## Ti2AgAl3 in #65, +1.5% biaxial strain in the (010) plane
EAM (force field) results
remark: doubtful: it relaxed to a cell whose proportions differ from the given one's by over 8%
energy difference ΔE with respect to the unstrained lattice: 0.972 meV per atom
⟨σ_∥⟩ (tension positive): 0.560 GPa

## La4NiPdN4 in Cmmm, +1.2% biaxial strain in the (001) plane
DFT-r2SCAN results
energy difference ΔE with respect to the unstrained lattice: 3.506 meV per atom
⟨σ_∥⟩ (tension positive): 2.769 GPa

## wurtzite InN in #186, +3% shear strain between [11-20] and [1-100]
vdW-DF3-opt1 results
energy difference ΔE with respect to the unstrained lattice: 2.260 meV per atom
shear component of the stress tensor: 1.567 GPa

## CsCl-type CoSi in #221, +1% uniaxial strain along [001]
PET-OMat-S (machine-learned potential) results
energy difference ΔE with respect to the unstrained lattice: 0.096 meV per atom
uniaxial tensile stress (negative in compression): 0.190 GPa

## Zr4TaN4 in #87, +2% biaxial strain in the (001) plane
PET-OMat-S (machine-learned potential) results
energy difference ΔE with respect to the unstrained lattice: 14.33 meV per atom
⟨σ_∥⟩ (tension positive): 8.359 GPa

## 2H-YCuO2 in P63/mmc, +2.4% shear strain between [11-20] and [1-100]
DFT-PBEsol results
energy difference ΔE with respect to the unstrained lattice: 1.623 meV per atom
shear component of the stress tensor: 1.440 GPa

## VTe in Cmcm, +2.4% uniaxial strain along [100]
SevenNet-0 (machine-learned potential) results
remark: doubtful: it relaxed to a cell whose proportions differ from the given one's by over 8%
energy difference ΔE with respect to the unstrained lattice: 2.433 meV per atom
uniaxial tensile stress (negative in compression): 1.543 GPa

## zinc-blende GaN in F-43m, +2% biaxial strain in the (110) plane
DFT-PBEsol results
energy difference ΔE with respect to the unstrained lattice: 10.40 meV per atom
⟨σ_∥⟩ (tension positive): 7.746 GPa

## Mo2Ir3Co3 in Pm, +1.5% uniaxial strain along [100], other dimensions held
PET-OMat-S (machine-learned potential) results
energy difference ΔE with respect to the unstrained lattice: 4.210 meV per atom
uniaxial tensile stress (negative in compression): 6.567 GPa

## MgHgO2 in R-3m, +2.4% uniaxial strain along [0001]
SevenNet-0 (machine-learned potential) results
energy difference ΔE with respect to the unstrained lattice: 9.245 meV per atom
uniaxial tensile stress (negative in compression): 8.933 GPa

## Ga3AlAs2Sb2 in #160, +1% uniaxial strain along [1-100]
Hartree-Fock results
energy difference ΔE with respect to the unstrained lattice: 1.006 meV per atom
uniaxial tensile stress (negative in compression): 1.234 GPa

## GaAlAsSb in #156, -3.6% biaxial strain in the (0001) plane
DFT-r2SCAN results
energy difference ΔE with respect to the unstrained lattice: 34.24 meV per atom
⟨σ_∥⟩ (tension positive): -6.210 GPa

## MgYAuGa in #216, +1% uniaxial strain along [110]
r2SCAN+SOC results
energy difference ΔE with respect to the unstrained lattice: 0.539 meV per atom
uniaxial tensile stress (negative in compression): 0.845 GPa

## Al3NAs2 in #119, +4.5% biaxial strain in the (001) plane, other dimensions held
DFT-r2SCAN results
energy difference ΔE with respect to the unstrained lattice: 49.67 meV per atom
⟨σ_∥⟩ (tension positive): 9.123 GPa

## ZrSnTe4 in #36, +1.5% uniaxial strain along [010]
rev-vdW-DF2 results
energy difference ΔE with respect to the unstrained lattice: 0.467 meV per atom
uniaxial tensile stress (negative in compression): 0.324 GPa

## SnSiO4 in Cmmm, +1% uniaxial strain along [001]
SCAN results
energy difference ΔE with respect to the unstrained lattice: 1.532 meV per atom
uniaxial tensile stress (negative in compression): 4.016 GPa

## stannite-type Ag2ZnSnS4, +1% biaxial strain in the (110) plane, other dimensions held
DFT (LDA) results
energy difference ΔE with respect to the unstrained lattice: 1.998 meV per atom
⟨σ_∥⟩ (tension positive): 1.633 GPa

## Ga4Al2N4SbP in #8, -1.5% biaxial strain in the (100) plane
PET-OMat-S (machine-learned potential) results
energy difference ΔE with respect to the unstrained lattice: 5.328 meV per atom
⟨σ_∥⟩ (tension positive): -4.096 GPa

## Co3Ni7 in Amm2, +2% uniaxial strain along [100], other dimensions held
EAM (force field) results
energy difference ΔE with respect to the unstrained lattice: 5.209 meV per atom
uniaxial tensile stress (negative in compression): 7.613 GPa

## titanite-type CaGe2O5 in #15, -1% uniaxial strain along [010]
DFT-PBEsol results
energy difference ΔE with respect to the unstrained lattice: 0.856 meV per atom
uniaxial tensile stress (negative in compression): -2.400 GPa

## MgZnO2 in #115, -2% biaxial strain in the (001) plane
vdW-DF-C09 results
energy difference ΔE with respect to the unstrained lattice: 3.025 meV per atom
⟨σ_∥⟩ (tension positive): -1.977 GPa

## Sr2PdLiAs2 in #187, +1% uniaxial strain along [010], other dimensions held
PET-MAD-S 1.6 (machine-learned potential) results
energy difference ΔE with respect to the unstrained lattice: 0.695 meV per atom
uniaxial tensile stress (negative in compression): 0.964 GPa

## LaMoN3 in #11, +1% biaxial strain in the (001) plane
DFT-PBEsol results
energy difference ΔE with respect to the unstrained lattice: 1.928 meV per atom
⟨σ_∥⟩ (tension positive): 1.947 GPa

## SnGe2SSe5 in #8, +2.4% biaxial strain in the (001) plane
PET-OMat-S+D3(BJ) (machine-learned potential) results
remark: doubtful: it relaxed to a cell whose proportions differ from the given one's by over 8%
energy difference ΔE with respect to the unstrained lattice: 9.121 meV per atom
⟨σ_∥⟩ (tension positive): 2.045 GPa